DFT results

According to DFT (r2SCAN), a neutral Pd-site vacancy (V_Pd) in Pd2MgCa2 (Immm) (Pd-rich chemical potentials) has an E_form of 1.94 eV.
According to DFT-PBEsol, Ga2InB2As5 (R3m) has a lowest zone-center optical phonon frequency (negative if imaginary) of 38.54 cm-1.
At the a dielectric-dependent hybrid with spin–orbit coupling level, the β-Ga2O3–β-Ga1.75Al0.25O3 heterointerface on a (−201) β-Ga1.75Al0.25O3 substrate (remark: this method failed a lab check: barrier for holes) shows a valence band lineup (β-Ga2O3 measured from β-Ga1.75Al0.25O3) of -0.00447 eV.
According to r2SCAN+D3(BJ), cinnabar (HgS) (P3_221) (+1.5% [0001]/[1-100] shear strain) has a lowest zone-center optical phonon frequency (negative if imaginary) of 36.38 cm-1.
According to r2SCAN+rVV10, the (110) face of InLa3O6 (Cmc2_1) has a surface semi-local DFT electron affinity (EA) of 1.99 eV and a surface ionisation potential from a semi-local functional of 5.22 eV.
According to DFT (r2SCAN), CdRaF4 (Cmc2_1) has a hole eff. mass (a direction) of 0.67 m0 and a mh* along c of 20 m0.
According to DFT (r2SCAN), a neutral Cu vacancy in CuAu4 (R-3m) (Cu-rich) has an E_form of 0.55 eV.
At the DFT (r2SCAN) level, NiLa2Si3 (P6/mmm) shows a bulk modulus K of 96 GPa.
At the MACE-MPA-0 (machine-learned potential) level, BeMg2Se3 (Cc) shows an average volume per atom of 23.6 Å³/atom.
At the DFT (r2SCAN) level, MgTiPt2 (P4/mmm) shows an unscreened plasma energy of the conduction electrons of 4.49 eV, a minimum principal-axis bare plasma energy ħω_p,min of 4.26 eV, a first (lowest) plasmon energy of 10.97 eV, a −ε′/ε″ (633 nm) of 0.42, a solar absorptance of an opaque sample of 37 % and a visible light transmittance of a 10 nm film of 26 %.
At the r2SCAN shifted to the HSE06 gap level, Ni3Zr3Sb4 (I-43d) shows a long-wavelength index of refraction of 5.34, an ε∞ of 28.6, a n(589 nm) of 4.77, a direct absorption onset at α = 1 μm⁻¹ of 0.89 eV, a computed optical absorption onset relative to Eg of 0.27 eV and a direct absorption onset at α = 10 μm⁻¹ of 1.18 eV.
At the CCSD(T) embedded in RPA+ level, Li migration by the vacancy mechanism in LiBr (rock-salt, charge -1) shows a barrier height for a single migration step of 3.87 Å (shortest jump length) of 0.37 eV.